Simulation summary

ordered Ga<sub>0.6</sub>Al<sub>0.4</sub>P [No. 119] / PBE / unit cell volume 417.3 Å³ / number of atoms in the cell 20 / volume per atom 20.87 Å³
Mg<sub>5</sub>ZnSe<sub>6</sub> (magnesium zinc selenide) [No. 12] / LDA / unit cell volume (24 atoms) 475.1 Å³ / volume per atom 19.80 Å³
ordered Mg<sub>0.4</sub>Zn<sub>0.6</sub>S [No. 160] / BEEF-vdW / unit cell volume (hexagonal axes) 646.1 Å³ / number of atoms in the cell 30
KNaGa<sub>2</sub>O<sub>4</sub> (potassium sodium gallium oxide) [No. 17] / HSE06 / unit cell volume 227.5 Å³ / number of formula units Z 2 / volume per atom 14.22 Å³